At the r2SCAN+rVV10 level, RbKRuCl<sub>6</sub> (space group #149) shows an average volume of rubidium atoms by Bader partitioning of 29.1 Å3, an average volume of potassium atoms by Bader partitioning of 21.2 Å3, an average volume of ruthenium atoms by Bader partitioning of 12.5 Å3 and an average volume of chlorine atoms by Bader partitioning of 33.0 Å3.

According to r2SCAN, La<sub>2</sub>AgAu<sub>4</sub>Zn<sub>3</sub> (space group #115) has a color coordinate L* of 84, a redness (a*) of 1, a CIELAB b* (+ yellow, − blue) of 13 and a C* of 13.

At the r2SCAN+rVV10 level, Hg<sub>3</sub>Te<sub>2</sub>IBr (space group #12) shows a calculated energy band gap of 1.48 eV.

At the r2SCAN level, MgCd3Te4 (space group P-43m) shows a hole Fröhlich coupling constant of 0.90 and a Fröhlich α for electrons of 0.39.

At the r2SCAN and r2SCAN+rVV10 level, ramanite-(Rb) (RbB<sub>5</sub>O<sub>6</sub>(OH)<sub>4</sub>·2H<sub>2</sub>O) shows a static dielectric constant of 4.2.

At the r2SCAN level, D03 Fe<sub>3</sub>Si(110) (Fe<sub>3</sub>Si termination above Fe<sub>3</sub>Si) shows a work function Φ of 4.73 eV.

According to r2SCAN+SOC, InSbSe<sub>4</sub> (space group #10) (remark: The undoped crystal's own electrons and holes change the coefficient by 10 μV/K or more up to 10²⁰ per cm³ at 300 K, up to 10²¹ at 600 K and up to 10²¹ at 900 K, and the second set's often at heavier doping and lower temperature too. Those values, of which some even have their sign reversed, hang on the overlap, and on giving electrons and holes the same relaxation time. r2SCAN can close a real gap. HSE06 gives these bands a gap of 0.11 eV) has an electrical conductivity per relaxation time σ/τ of the undoped material at 300 K of 14 ×10¹⁸ per Ω m s, an electrical conductivity per relaxation time σ/τ of the undoped material at 600 K of 17 ×10¹⁸ per Ω m s and an electrical conductivity per relaxation time σ/τ of the undoped material at 900 K of 21 ×10¹⁸ per Ω m s.

According to r2SCAN+U, BaLaV<sub>2</sub>O<sub>6</sub> (space group #3) has a calculated density of 6.48 g/cm^3 and an energy relative to competing phases of 21 meV per atom.

According to r2SCAN with HSE06 band edges, crystalline Mo3ZrN4 on amorphous HfO2 with 2 O/nm² between them (remark: a learned potential made the glass; doubtful) has an E<sub>F</sub> − E<sub>v</sub> at the interface of 3.641 eV.

According to HSE06, La<sub>2</sub>GaAlBr<sub>2</sub> (space group #156) has a calculated energy band gap of 0.00 eV.

At the r2SCAN+rVV10 level, CaMgSb<sub>2</sub> (space group #62) shows a volume of 27.6 A^3/atom.

According to r2SCAN, Pd4Ag (space group R-3m) (remark: metallic, and in good metals electrons carry most of the heat) has a Pugh ratio (K/G) of 3.26, a longitudinal acoustic velocity of 4.50 km/s, a transverse speed of sound of 2.10 km/s, a Debye velocity of 2.36 km/s, a T<sub>Debye</sub> of 283 K and a minimal lattice thermal conductivity (k<sub>min</sub>) of 0.78 W/(m·K).